First-principles data

[SevenNet-l3i5 (machine-learned potential)] CoCdO₂ [No. 47]: volume of the unit cell (4 atoms) = 48.13 Å³
[optB88-vdW] chalcopyrite GaCuTe₂: volume of the unit cell (16 atoms) = 451.4 Å³
[SevenNet-0 (machine-learned potential)] HfTaN2 [I41/amd]: volume of the unit cell (Z = 4) = 180.1 Å³
[r²SCAN+SOC] Bi₃Hf₄Sb₅ [No. 42]: volume of the unit cell (48 atoms) = 1210 Å³